Task: estimate the r2SCAN+U+rVV10 result for orthorhombic VOBr (Pmmn).
Answer: average Bader volume of V 8.8 Å3, average Bader volume of O 12.2 Å3 and average Bader volume of Br 33.0 Å3

Q: What does r2SCAN+rVV10 give for orthorhombic VAgTl₂Se₄ (Fddd)?
A: The average Bader volume of Tl is 30.5 Å3, the average Bader volume of Ag is 21.8 Å3, the average Bader volume of V is 10.4 Å3 and the average Bader volume of Se is 31.6 Å3.